Simulation summary

La2Ir3CuP4 (P-4m2, no. 115) / DFT-r2SCAN / unit cell volume (10 atoms) 170.9 Å³
Mg2RuGa (P6_3/mmc, no. 194) / DFT-PBEsol / conventional cell volume 138.4 Å³ / number of formula units Z 2 / volume per atom 17.31 Å³